Q: What does the study of a defect in HSE06 (with r2SCAN+rVV10's lattice and size correction) give for F(i) in tin tungsten oxide (Sn2WO5) (space group P2_1/c)?
A: The donor ionisation energy EC − ED calculated with HSE06 is 1.42 eV, the defect acceptor ionization energy EA − EV calculated with HSE06 is 1.48 eV and the HSE06 energy separation between the deepest defect level and the nearest band edge is 1.42 eV.

Task: estimate the the study of a defect in HSE06 (with r2SCAN's lattice and size correction) result for F(S) in CdGa4P4S (space group R3m).
Answer: donor ionisation energy EC − ED calculated with HSE06 1.07 eV, defect acceptor ionization energy EA − EV calculated with HSE06 1.28 eV and HSE06 energy separation between the deepest defect level and the nearest band edge 1.07 eV

Task: estimate the the study of a defect in HSE06 (with r2SCAN+rVV10's lattice and size correction) result for Fe(Mg) in zincblende MgSe.
Answer: donor ionisation energy EC − ED calculated with HSE06 2.74 eV and HSE06 energy separation between the deepest defect level and the nearest band edge 0.92 eV

Task: estimate the a hydrogen-like model (on r2SCAN+rVV10's band mass) result for V(O) in radium tin oxide (RaSnO3) (space group Pm-3m) (remark: a hydrogen-like estimate).
Answer: donor ionisation energy EC − ED calculated with HSE06 0.01 eV and HSE06 energy separation between the deepest anion vacancy level and the nearer band edge 0.04 eV

Q: What does the study of a defect in HSE06 (with r2SCAN's lattice and size correction) give for S(i) in zirconium titanium oxide (ZrTi2O6) (space group P1)?
A: The donor ionisation energy EC − ED calculated with HSE06 is 1.46 eV, the defect acceptor ionization energy EA − EV calculated with HSE06 is 3.55 eV and the HSE06 energy separation between the deepest defect level and the nearest band edge is 1.78 eV.

Task: estimate the the study of a defect in HSE06 (with r2SCAN+rVV10's lattice and size correction) result for H(i) in ordered Ga0.2Al0.8Sb (space group Imm2).
Answer: donor ionisation energy EC − ED calculated with HSE06 0.91 eV, defect acceptor ionization energy EA − EV calculated with HSE06 0.69 eV, HSE06 energy separation between the deepest defect level and the nearest band edge 0.69 eV and E_f(H_i⁺, EF = E_VBM) from HSE06 referenced to H2(g) 1.32 eV

Task: estimate the the study of a defect in HSE06 (with r2SCAN's lattice and size correction) result for As on Te's site in Bi2W3O10(TeO3)2 (space group C2/c).
Answer: donor ionisation energy EC − ED calculated with HSE06 2.77 eV, defect acceptor ionization energy EA − EV calculated with HSE06 1.56 eV and HSE06 energy separation between the deepest defect level and the nearest band edge 1.56 eV

Task: estimate the the study of a defect in HSE06 (with r2SCAN's lattice and size correction) result for H(i) in LaOSe (space group Cmce).
Answer: donor ionisation energy EC − ED calculated with HSE06 0.77 eV, defect acceptor ionization energy EA − EV calculated with HSE06 0.64 eV, HSE06 energy separation between the deepest defect level and the nearest band edge 0.64 eV and E_f(H_i⁺, EF = E_VBM) from HSE06 referenced to H2(g) 1.25 eV